Calculated properties

Calculations on Zr2Ti3VO2 (Imm2) (-2.4% strain applied along the [010] axis) with r2SCAN+D3(BJ)+SOC yield a volume of 13.9 Å³/atom.

With r2SCAN with HSE06 band edges, we obtain for Bi vacancy in Mg3BiN (Pm-3m) an emission width at 300 K (electron capture at charge +2) of 0.29 eV.

Calculations on DyNiSb(110) [F-43m]/YScO3(100) [Pnma] with r2SCAN+rVV10 yield a work of separation of 1.29 J/m², a shortest distance across of 1.99 Å and an interface dipole of 0.56 eV.

With r2SCAN+rVV10, we obtain for InGe6Te8 (R-3) a states at Fermi level with spin-orbit coupling of 0.53 per eV per atom.